At the r2SCAN level, Au2BaGeS3Se [P1] (remark: signs depend on the cell's orientation) shows a second harmonic generation (SHG) coefficient d33 of -3.97 pm/V, a second harmonic generation (SHG) coefficient d23 of -2.87 pm/V, a second harmonic generation (SHG) coefficient d14 of -1.52 pm/V and a second harmonic generation (SHG) coefficient d31 of 0.77 pm/V.
At the r2SCAN level, As4GeS8 [F-43m] (remark: signs depend on the cell's orientation) shows a second harmonic generation (SHG) coefficient d14 of -18.9 pm/V.
According to r2SCAN, the strontium lutetium oxide Sr3Lu4O9 [R3] (remark: signs depend on the cell's orientation) has a second harmonic generation (SHG) coefficient d11 of -1.96 pm/V, a second harmonic generation (SHG) coefficient d33 of 0.57 pm/V, a second harmonic generation (SHG) coefficient d22 of -0.29 pm/V and a second harmonic generation (SHG) coefficient d31 of 0.14 pm/V.
According to r2SCAN, tetragonal lead(II) tellurite (remark: signs depend on the cell's orientation) has a second harmonic generation (SHG) coefficient d31 of -0.97 pm/V and a second harmonic generation (SHG) coefficient d33 of -0.48 pm/V.
At the r2SCAN level, LaBi5O9 [Cm] (remark: signs depend on the cell's orientation) shows a second harmonic generation (SHG) coefficient d12 of 11.5 pm/V, a second harmonic generation (SHG) coefficient d11 of 11.5 pm/V, a second harmonic generation (SHG) coefficient d13 of 11.2 pm/V, a second harmonic generation (SHG) coefficient d33 of 5.26 pm/V, a second harmonic generation (SHG) coefficient d31 of -2.37 pm/V and a second harmonic generation (SHG) coefficient d32 of 1.41 pm/V.
At the r2SCAN level, AsPRu [Pmn21] (remark: signs depend on the cell's orientation) shows a second harmonic generation (SHG) coefficient d33 of -154 pm/V, a second harmonic generation (SHG) coefficient d31 of -33.0 pm/V and a second harmonic generation (SHG) coefficient d32 of -23.4 pm/V.
According to r2SCAN, B2BaH14N2 [Pnc2] (remark: signs depend on the cell's orientation) has a second harmonic generation (SHG) coefficient d33 of -0.17 pm/V, a second harmonic generation (SHG) coefficient d31 of -0.12 pm/V and a second harmonic generation (SHG) coefficient d32 of -0.06 pm/V.
According to r2SCAN, BPrS3 [Pna21] (remark: signs depend on the cell's orientation) has a second harmonic generation (SHG) coefficient d32 of 22.0 pm/V, a second harmonic generation (SHG) coefficient d33 of -19.2 pm/V and a second harmonic generation (SHG) coefficient d31 of -3.13 pm/V.